chalcopyrite CdSnP2 (I-42d) was studied in the RPA on a second structure type (on r2SCAN's orbitals), where its RPA relative energy of the α-NaFeO2-type phase equals 205 meV atom⁻¹ and its unsigned energy difference vs. the polymorph isostructural with α-NaFeO2 (RPA) equals 205 meV atom⁻¹.